Chevrel phase YbMo6Se8 was studied in r2SCAN meta-GGA, where its total magnetization equals 0.43 μB per formula unit.

Within r2SCAN meta-GGA, sudburyite (PdSb) (space group P63/mmc) is found to have a total spin moment per formula unit of 0.00 μB.

Within HSE06 hybrid DFT, Li3BrF6 (space group Cm, monoclinic) is found to have a total magnetic moment of 0.00 μB/formula unit.

Li2ReI6 (space group P-62m, hexagonal) was studied in r2SCAN+rVV10, where its magnetic moment equals 3.00 μB per formula unit.

Within v2-sregTM, Mn2Al3Ga3 (space group C222) (remark: another spin order may be lower) is found to have a total magnetic moment of 3.67 μB per formula unit.

Within r2SCAN meta-GGA, MgMo3Te4 (space group P-1) is found to have a total spin moment of 0.00 μB/formula unit.

H4MnAs3NS6 (space group R3, rhombohedral) was studied in r2SCAN meta-GGA (remark: other calculations of this phase find no net moment), where its total spin moment equals 5.00 μB/formula unit.

Nd2Au2GaBi (space group P-6m2) was studied in GGA-PBEsol (remark: another spin order may be lower), where its total magnetic moment per formula unit equals 7.24 μB.

Within HSE06+D3, Cu2ZnGeTe2S2 (space group C2, monoclinic) is found to have a magnetic moment per formula unit of 0.00 μB.

Within mBEEF, D019 MoCo3 (space group P63/mmc, hexagonal) (remark: other calculations of this phase find no net moment) is found to have a total spin moment of 1.66 μB/formula unit.

Ni5Cu (space group P4/mmm, tetragonal) was studied in PBEsol+SOC, where its net moment per formula unit equals 2.68 μB.

Within GGA-PBE, BaTaN2 (space group R-3m, rhombohedral) is found to have a total spin moment per formula unit of 0.00 μB.

FePt6 (space group Immm, orthorhombic) was studied in GGA-PBEsol (remark: another spin order may be lower), where its total magnetization equals 3.88 μB per formula unit.

Hf4C3 (space group R-3m, rhombohedral) was studied in r2SCAN meta-GGA, where its total magnetic moment per formula unit equals 0.00 μ_B.

ZrMo6O20 (space group P-1, triclinic) was studied in r2SCAN meta-GGA, where its total spin moment equals 0.00 μB/formula unit.

Within vdW-DF-cx, GaVTe4 (space group P-6m2, hexagonal) (remark: doubtful: the cell's symmetry or starting geometry may have kept it from a lower structure; another spin order may be lower) is found to have a total magnetic moment of 0.80 μB/formula unit.